Calculated properties

Task: estimate the r²SCAN result for Ge2 Hf2 Pd1 Zn1 (space group Pmc21).
Answer: volume of the conventional unit cell (12 atoms) 200.9 Å³

Q: What does r2SCAN+D3(BJ) give for O3 Sn2 Zn1 (space group Pmmn)?
A: The unit cell volume is 203.9 Å³ and the number of formula units Z is 2.

Q: What does r2SCAN+U give for Cr3 Ni1 O6 (space group C2/m)?
A: The volume of the unit cell (Z = 2) is 208.8 Å³ and the volume per atom is 10.44 Å³.

Q: What does r²SCAN give for F6 K2 Pd1 Zn1 (space group P4/mmm)?
A: The cell volume V (20 atoms) is 289.0 Å³.